Computed values

Y₄Ni₃In₁₆ in P4/mmm by DFT-r2SCAN → distance to the convex hull 29 meV atom⁻¹, cohesive energy 3.40 eV/atom, density of states at the Fermi level 0.36 per eV per atom, unenhanced Sommerfeld coefficient γ 19.3 mJ/(mol K²), ρ 7.60 g/cc
Cs₄RbZn₃F₁₂ in Im3̄m by DFT-r2SCAN → distance to the convex hull 26 meV atom⁻¹, cohesive energy 3.62 eV/atom, density of states at the Fermi level 0.22 per eV per atom, unenhanced Sommerfeld coefficient γ 10.4 mJ/(mol K²), ρ 5.04 g/cc
PtAg₁₅ in P6̄m2 by DFT-r2SCAN → distance to the convex hull 7 meV atom⁻¹, cohesive energy 3.05 eV/atom, density of states at the Fermi level 0.28 per eV per atom, unenhanced Sommerfeld coefficient γ 10.6 mJ/(mol K²), ρ 10.98 g/cc, SOC-corrected formation energy -0.002 eV/atom
WRu₃ in P6₃/mmc by DFT-r2SCAN → distance to the convex hull 0.0 meV atom⁻¹, cohesive energy 6.77 eV/atom, density of states at the Fermi level 1.00 per eV per atom, unenhanced Sommerfeld coefficient γ 9.40 mJ/(mol K²), ρ 14.4 g/cc, SOC-corrected formation energy -0.046 eV/atom
CoNi₃As₂ in Ibam by DFT-r2SCAN → distance to the convex hull 71 meV atom⁻¹, cohesive energy 4.25 eV/atom, density of states at the Fermi level 0.54 per eV per atom, unenhanced Sommerfeld coefficient γ 7.68 mJ/(mol K²), ρ 8.69 g/cc
CoNiCu₂ in R3m by DFT-r2SCAN → distance to the convex hull 64 meV atom⁻¹, cohesive energy 4.24 eV/atom, density of states at the Fermi level 0.60 per eV per atom, unenhanced Sommerfeld coefficient γ 5.64 mJ/(mol K²), ρ 9.18 g/cc
ScTaN2 in P63/mmc by DFT-r2SCAN → distance to the convex hull 0.0 meV atom⁻¹, cohesive energy 7.26 eV/atom, density of states at the Fermi level 0.007 per eV per atom, unenhanced Sommerfeld coefficient γ 0.064 mJ/(mol K²), ρ 9.83 g/cc, SOC-corrected formation energy -1.861 eV/atom
Ca2MnGaO5 in Ima2 by DFT-r2SCAN → distance to the convex hull 0.0 meV atom⁻¹, cohesive energy 5.37 eV/atom, density of states at the Fermi level 0.07 per eV per atom, unenhanced Sommerfeld coefficient γ 1.44 mJ/(mol K²), ρ 4.31 g/cc
HfTiRuRh in F4̄3m by DFT-r2SCAN → distance to the convex hull 97 meV atom⁻¹, cohesive energy 6.49 eV/atom, density of states at the Fermi level 0.85 per eV per atom, unenhanced Sommerfeld coefficient γ 8.00 mJ/(mol K²), ρ 11.29 g/cc, SOC-corrected formation energy -0.800 eV/atom
ScFe₄Sb₁₂ in Im3̄ by DFT-r2SCAN → distance to the convex hull 118 meV atom⁻¹, cohesive energy 3.14 eV/atom, density of states at the Fermi level 0.26 per eV per atom, unenhanced Sommerfeld coefficient γ 10.5 mJ/(mol K²), ρ 7.48 g/cc, SOC-corrected formation energy -0.010 eV/atom
CrTaTe4 in C2/m by r2SCAN+rVV10 → distance to the convex hull 18 meV atom⁻¹, cohesive energy 4.08 eV/atom, density of states at the Fermi level 0.13 per eV per atom, unenhanced Sommerfeld coefficient γ 1.80 mJ/(mol K²), ρ 7.42 g/cc, SOC-corrected formation energy -0.393 eV/atom
La₄Y₃ in I4/mmm by DFT-r2SCAN → distance to the convex hull 15 meV atom⁻¹, cohesive energy 4.00 eV/atom, density of states at the Fermi level 1.04 per eV per atom, unenhanced Sommerfeld coefficient γ 17.22 mJ/(mol K²), ρ 5.38 g/cc
Hf₄FeP in P4/mcc by DFT-r2SCAN → distance to the convex hull 120 meV atom⁻¹, cohesive energy 6.10 eV/atom, density of states at the Fermi level 0.69 per eV per atom, unenhanced Sommerfeld coefficient γ 9.72 mJ/(mol K²), ρ 12.28 g/cc, SOC-corrected formation energy -0.521 eV/atom
Hf₂Ti₂N₃ in C2/m by DFT-r2SCAN → distance to the convex hull 0.0 meV atom⁻¹, cohesive energy 6.95 eV/atom, density of states at the Fermi level 0.42 per eV per atom, unenhanced Sommerfeld coefficient γ 7.00 mJ/(mol K²), ρ 9.78 g/cc, SOC-corrected formation energy -1.743 eV/atom
MnRhAs in Pnma by DFT-r2SCAN → distance to the convex hull 9 meV atom⁻¹, cohesive energy 4.36 eV/atom, density of states at the Fermi level 0.65 per eV per atom, unenhanced Sommerfeld coefficient γ 4.62 mJ/(mol K²), ρ 8.55 g/cc
ZrNiPdAl in P6₃mc by DFT-r2SCAN → distance to the convex hull 26 meV atom⁻¹, cohesive energy 5.23 eV/atom, density of states at the Fermi level 0.70 per eV per atom, unenhanced Sommerfeld coefficient γ 6.64 mJ/(mol K²), ρ 7.44 g/cc
UReB4 in Pbam by DFT-r2SCAN → distance to the convex hull 0.0 meV atom⁻¹, density of states at the Fermi level 0.37 per eV per atom, unenhanced Sommerfeld coefficient γ 5.22 mJ/(mol K²), ρ 12.54 g/cc, SOC-corrected formation energy -0.595 eV/atom
LaCuAl in P6̄2m by DFT-r2SCAN → distance to the convex hull 0.0 meV atom⁻¹, cohesive energy 4.19 eV/atom, density of states at the Fermi level 0.51 per eV per atom, unenhanced Sommerfeld coefficient γ 3.57 mJ/(mol K²), ρ 5.94 g/cc
Ba₄Zn₂Al₃ in C2/m by DFT-r2SCAN → distance to the convex hull 50 meV atom⁻¹, cohesive energy 2.64 eV/atom, density of states at the Fermi level 0.76 per eV per atom, unenhanced Sommerfeld coefficient γ 16.02 mJ/(mol K²), ρ 4.34 g/cc
Zr₂Pd₄Pt₃ in C2/m by DFT-r2SCAN → distance to the convex hull 86 meV atom⁻¹, cohesive energy 5.79 eV/atom, density of states at the Fermi level 0.51 per eV per atom, unenhanced Sommerfeld coefficient γ 10.89 mJ/(mol K²), ρ 13.63 g/cc, SOC-corrected formation energy -0.792 eV/atom
cerium tetraboride (CeB₄) in P4/mbm by DFT-r2SCAN → distance to the convex hull 0.0 meV atom⁻¹, cohesive energy 6.41 eV/atom, density of states at the Fermi level 0.56 per eV per atom, unenhanced Sommerfeld coefficient γ 6.60 mJ/(mol K²), ρ 5.80 g/cc; vs measured: density 5.74 g/cm³ (theoretical density)
LaAu₂GaAl in I4̄m2 by DFT-r2SCAN → distance to the convex hull 32 meV atom⁻¹, cohesive energy 4.21 eV/atom, density of states at the Fermi level 0.44 per eV per atom, unenhanced Sommerfeld coefficient γ 5.20 mJ/(mol K²), ρ 9.94 g/cc, SOC-corrected formation energy -0.808 eV/atom
La₆PdAu₂ in P2₁/c by DFT-r2SCAN → distance to the convex hull 70 meV atom⁻¹, cohesive energy 4.38 eV/atom, density of states at the Fermi level 1.04 per eV per atom, unenhanced Sommerfeld coefficient γ 21.96 mJ/(mol K²), ρ 7.58 g/cc, SOC-corrected formation energy -0.562 eV/atom
ZrTiGe₂Sb₂ in P4mm by DFT-r2SCAN → distance to the convex hull 16 meV atom⁻¹, cohesive energy 4.41 eV/atom, density of states at the Fermi level 0.37 per eV per atom, unenhanced Sommerfeld coefficient γ 5.16 mJ/(mol K²), ρ 7.30 g/cc, SOC-corrected formation energy -0.539 eV/atom